Computed values

We ran r²SCAN on Pt₂IrRa₆ (space group C2/m) and found that its ω_log (r2SCAN) is 4.9 meV and its λep⟨(ħω)²⟩ is 6 meV².
When La₂CaO₄ (space group Fd3̄m) is calculated with r²SCAN, the closest Ca–O contact distance is 2.37 Å and the closest La–O contact distance is 2.44 Å.
We ran r²SCAN on MoIn₂O₆ (space group P4₂/mnm) and found that its mass density is 6.33 g/cm³, its E_compound − E_competing phases is 79 meV per atom and its atomization energy per atom is 4.95 eV atom⁻¹.
When Ca2LaMoO6 (space group P-1) is calculated with r2SCAN+U, the bulk-to-shear modulus ratio is 2.17, the vl is 6.59 km/s, the vt is 3.52 km/s, the average sound velocity is 3.94 km/s, the Debye temperature θD is 475 K and the lower limit of lattice thermal conductivity is 1.2 W/m·K.
When a lithium monovacancy in LiN₃ (space group C2/m) (in equilibrium with the host's decomposition products) is calculated with r2SCAN with HSE06 band edges, the formation energy ΔEf with the Fermi level at the center of the bandgap is 1.19 eV.
We ran HSE06 on MnTl₂Br₂Cl₂ (space group C2/m) and found that its maximum absolute site-projected moment within Mn spheres is 4.44 μ_B.
When Mg₂Ca₂Ba (space group P4/mbm) is calculated with r²SCAN, the Bader partial charge averaged over Ba sites is 0.85 e, the Bader partial charge averaged over Ca sites is 1.10 e and the Bader partial charge averaged over Mg sites is -1.53 e.
When a lithium-for-zinc substitution adjacent to a magnesium-for-zinc substitution in ZnO is calculated with HSE06 (remark: shallow levels aren't counted), the max. stable charge state is 0 e and the minimum stable defect charge q is -1 e.
When ordered RhCo₂Al₀.₅Ga₂.₅ (space group I4/mmm) is calculated with r2SCAN+rVV10, the heat of formation is -0.4 eV atom⁻¹.
We ran r2SCAN with HSE06 band edges on an oxygen monovacancy in alpha-NdB₃O₆ (Wyckoff site 8f, x = 0.11, y = 0.11, z = 0.71, optimal growth conditions for forming this defect) and found that its formation energy ΔEf with the Fermi level at the center of the bandgap is 1.80 eV.
As measured, ZnS (P63mc) has a band gap of 3.91 eV (2H, 2 K, gap at Gamma). We ran revPBE on wurtzite ZnS (space group P6₃mc) and found that its computed minimum vertical gap between the valence and conduction bands is 2.09 eV.
When ordered PbCd₀.₅Hg₀.₅S₁.₅Se₀.₅ (space group R3m) (2:2 superlattice) is calculated with MACE-MPA-0 (machine-learned potential), the volume per atom is 25 Å³/atom.
When the cubic Fe₃O₄ (111)/hexagonal AgCoO₂ (0001) interface is calculated with r2SCAN+rVV10 (remark: this method failed a lab check: work of separation), the work of separation (WoS) is 1.63 J m⁻².
When a tantalum self-interstitial in TaSr₂N₃ (space group C2/c) is calculated with DD-RSH-CAM (remark: further charges may be stable), the acceptor level (0/−1) above Ev is 3.11 eV and the acceptor level (0/−1) below Ec is 0.89 eV.
When Mo₆Nb₅Zr (space group Immm) is calculated with r²SCAN, the unscreened free-electron (Drude) plasma energy is 7.50 eV, the lowest bare plasma energy over all polarisations is 6.93 eV, the energy of the lowest-lying plasmon is 10.86 eV, the localised surface plasmon Q factor (−ε1/ε2) for 633 nm light is 0.16, the αs (opaque sample) is 31 % and the daylight transmittance of a 10 nm film is 21 %.
When a neutral palladium monovacancy (site 4 of 5) in In₃Pd₁₂W (space group P4/mmm) (supercell size: 32 atoms, reference: pure elements) is calculated with LAK (remark: doubtful: it includes the strain energy of another functional's geometry), the defect formation energy is 1.2 eV.